DFT results

compound & space group & theory & remark & result \\
\hline
LiZnN & R3m & DFT (LDA) & - & unit-cell volume (hexagonal axes) 192.9 Å³; number of atoms in the cell 18 \\
K$_8$Bi$_3$Ta$_5$O$_{24}$ & R3m & hybrid DFT (HSE06) & - & unit cell volume (hexagonal axes, Z = 3) 1586 Å³ \\
Nb$_4$Ru & Fmmm & vdW-DF2 & - & cell volume (Z = 4) 367.4 Å³ \\
Mn2GaGe & P21 & DFT (r2SCAN) & - & unit-cell volume (Z = 2) 116.3 Å³ \\
HgTlN3O6 & R3 & DFT (r2SCAN) & - & cell volume (hexagonal axes, 33 atoms) 484.9 Å³; volume per atom 14.69 Å³ \\
Zr$_2$MnIr$_2$CuAl$_2$ & P-4m2 & DFT (r2SCAN) & - & cell volume V (Z = 1) 126.0 Å³; volume per atom 15.75 Å³ \\
CoWBO$_6$ & P321 & r2SCAN+U & - & volume of the conventional unit cell (Z = 4) 366.8 Å³ \\
MgGeSn$_2$N$_4$ & C2 & MACE-MPA-0 (machine-learned potential) & - & volume of the conventional unit cell (32 atoms) 486.3 Å³ \\
La$_{12}$Cu$_5$Al & Immm & DFT (r2SCAN) & - & unit-cell volume 1071 Å³; number of atoms in the cell 36; volume per atom 29.74 Å³ \\
ordered Mg$_{0.5}$Zn$_{0.5}$SiO$_3$ & Cm & DFT-PBE & - & volume of the conventional unit cell 211.1 Å³; number of atoms in the cell 20 \\
ordered In$_{0.75}$Ga$_{0.25}$P & R-3m & PET-OMat-S (machine-learned potential) & - & volume of the unit cell (hexagonal axes) 482.9 Å³; number of atoms in the cell 24; volume per atom 20.12 Å³ \\
CdSe & P3121 & DFT-PBEsol & doubtful: the cell's symmetry or starting geometry may have kept it from a lower structure & volume of the unit cell (6 atoms) 149.4 Å³ \\